- Sr<sub>2</sub>CrSnO<sub>6</sub> (strontium chromium tin oxide) (P4/mmm): HSE06 computed band gap 2.39 eV
- LiZnPO4 (I-4): LDA electron effective mass 0.55 m_0
- SrRhO<sub>6</sub>Br (P312): SevenNet-0+D3(BJ) (machine-learned potential) (remark: without LO-TO splitting) highest phonon wavenumber at q = 0 (without LO–TO splitting) 605 cm^-1
- TiCo<sub>4</sub>Ir intermetallic (F-43m): vdW-DF-C09 (remark: doubtful: it includes the strain energy of another functional's geometry) formation enthalpy -0.25 eV atom⁻¹
- ZnGaAl intermetallic (P3m1): r2SCAN r2SCAN resistivity of a square wire of width 8 nm at 300 K 11.0 uOhm cm
- CuPt-ordered GaAs<sub>0.5</sub>P<sub>0.5</sub>, chromium-on-gallium substitution, site 3a: 0 0 0: r2SCAN with HSE06 band edges zero-phonon energy for hole capture at a centre of charge -1 0.99 eV, relaxation energy for hole capture in charge state -1 0.13 eV, avg. phonon energy (h⁺ capture at q = -1) 24 meV, HR factor S, lower limit (h⁺ capture, charge state -1) 5.3, classical barrier for nonradiative hole capture in charge state -1 1.44 eV, luminescence band maximum for radiative capture of a hole by the defect with charge -1 0.86 eV
- GdCo<sub>3</sub>B<sub>2</sub> (gadolinium cobalt boride) (P6/mmm): r2SCAN CIELAB lightness L* 77, CIE 1976 a* coordinate -1, b* (CIELAB color) 7, CIE 1976 a,b chroma 7
- Cs<sub>2</sub>Th(NO<sub>3</sub>)<sub>6</sub> (P2<sub>1</sub>/c): r2SCAN mean vibrational wavenumber of the Cs sublattice 53 cm^-1, mean vibrational wavenumber of the Th sublattice 120 cm^-1, mean vibrational wavenumber of the N sublattice 936 cm^-1, mean vibrational wavenumber of the O sublattice 476 cm^-1